DFT results

| formula | symmetry | functional | remark | result |
|---|---|---|---|---|
| VSeS | P3m1 | DFT-r2SCAN | - | unit cell volume (Z = 1) 60.12 Å³ |
| YScAlN3 | C2/m | DFT-PBEsol | - | cell volume V 277.7 Å³; number of formula units Z 4 |
| Mg3Ti2B10 | Cmmm | DFT-PBE | - | conventional cell volume (Z = 2) 273.0 Å³ |
| PdAu5Ni4 | Cmmm | PET-OMat-S (machine-learned potential) | - | cell volume V (20 atoms) 295.7 Å³ |
| PbSbF9 | R-3 | optB86b-vdW | - | unit cell volume (hexagonal axes, Z = 6) 924.7 Å³ |
| H2NiO2 | P-3m1 | LDA+U | - | cell volume V 35.25 Å³; number of atoms in the cell 5 |
| Hf2Ti3Co2Pd13 | P4/mmm | DFT-r2SCAN | - | volume of the unit cell 296.2 Å³; number of atoms in the cell 20; volume per atom 14.81 Å³ |
| Li2TiSiO5 | P4/nmm | rigid-ion Morse (force field) | doubtful: it relaxed to a cell whose proportions differ from the given one's by over 8% | unit cell volume 175.1 Å³; number of formula units Z 2; volume per atom 9.728 Å³ |
| K6ZnTe4 | P63mc | DFT-PBE | - | volume of the unit cell 885.4 Å³; number of atoms in the cell 22 |
| Ba2Ca3Al5Sn | P-6m2 | DFT-r2SCAN | - | unit cell volume (11 atoms) 308.6 Å³ |
| CuAu2AgIn2 | R3m | PET-OMat-S (machine-learned potential) | - | unit cell volume (hexagonal axes) 394.2 Å³; number of atoms in the cell 18 |
| RbSiH2 | C2 | BEEF-vdW | - | cell volume V (16 atoms) 410.0 Å³ |
| AgI | P6_3mc | r²SCAN+rVV10 | - | unit cell volume (Z = 4) 254.3 Å³ |
| Cs3TlF4 | R3m | DFT-PBEsol | - | unit-cell volume (hexagonal axes, 24 atoms) 617.3 Å³; volume per atom 25.72 Å³ |
| W2TaB2 | P4/mbm | DFT-PBEsol | - | cell volume 116.9 Å³; number of atoms in the cell 10 |
| C6H13ClN2 | Cmc2_1 | r²SCAN+D4 | - | unit cell volume 703.1 Å³; number of atoms in the cell 88 |